Formula, Space group, System, Theory, Result
tetragonal ordered Ba0.5Ca0.5IrN, "P-4m2, #115", -, DFT-HSE06, theoretical band gap 0.0 eV
La4RuZn2, C2/m, -, DFT-r2SCAN, absolute value of the nuclear quadrupole coupling constant of zinc 8.92 MHz; highest Zn NQR frequency 2.57 MHz
hexagonal lanthanum fluorosulfide, "P-6m2, #187", -, DFT-r2SCAN, K0 94 GPa
monoclinic Al2ZnAu8, "C2/m, #12", -, DFT-r2SCAN, absolute value of the nuclear quadrupole coupling constant of aluminum 5.35 MHz; highest Al NQR frequency 1.60 MHz
Cu2ZnSnS4, I-4, -, HSE06 with spin–orbit coupling, "S (undoped, 900 K) -382 μV K⁻¹"
monoclinic ordered CuInTe1.5S0.5, "C2, #5", -, r2SCAN+rVV10, shear modulus 22.8 GPa; tensile modulus 60.5 GPa; Poisson ratio 0.32; density ρ 5.86 g/cc; bulk modulus of elasticity 57.0 GPa; universal anisotropy index A^U 0.86
cubic Y2CaO4, "Fd-3m, #227", -, DFT-r2SCAN, root-mean-square displacement of Ca along one axis at 298 K 0.079 Å; root-mean-square displacement of Y along one axis at 298 K 0.070 Å; root-mean-square displacement of O along one axis at 298 K 0.080 Å
As2Te2Se, P21, "temperature: 600, bands: hse06, carriers: electrons, doping: 19", "AMSET without the carriers' screening of phonons (r2SCAN's bands fitted to HSE06's, with spin-orbit coupling)", "Seebeck coefficient calculated with AMSET at 600 K and an electron concentration of 10¹⁹ cm⁻³ -400 μV K⁻¹; peak n-type thermoelectric power factor S²σ at 600 K from AMSET 22.9 μW/(cm K²); maximum n-type power factor along the best axis at 600 K (AMSET) 30.8 μW/(cm K²); ratio of the maximum n-type power factor along the best axis to the worst-axis power factor at the same carrier concentration (AMSET, 600 K) 1.9; peak dimensionless figure of merit for electron carriers at 600 K with an assumed phonon thermal conductivity κph 0.96"
trigonal ZnBAsO5, "P3121, #152", -, DFT-r2SCAN, E_form -1.7 eV/atom
tetragonal AlGaZnSe4, "I-4, #82", at 600 K, DFT-r2SCAN, lattice thermal conductivity (kL) 4.5 W m-1 K-1; lattice thermal conductivity κl in the absence of isotopic disorder 4.5 W m-1 K-1; polycrystalline lattice thermal conductivity (100 nm grain size) 2.7 W m-1 K-1; thermal diffusivity α (lattice only) 2.7 mm²/s; CV 1.68 MJ/(m³ K); heat-capacity-weighted mean anharmonic linewidth relative to frequency (%) 1.9
trigonal Rh9Y3B2As, "P-3m1, #164", -, DFT-r2SCAN, mean interband ε″ (800–2500 nm) 22
Ba2CoRuO6, C2/m, "(110) surface, ending in half a plane of Co over Ba, from the bulk band edges", DFT-HSE06, surface ionization potential (IP) 4.9 eV